DFT (r2SCAN) predicts that BaIr$_{2}$B$_{2}$H (space group P4/mmm, #123) has a total magnetic moment of 0.00 μB/formula unit. DFT (r2SCAN) predicts that IrGa (space group C2/m) has a total magnetic moment of 0.00 μB/formula unit.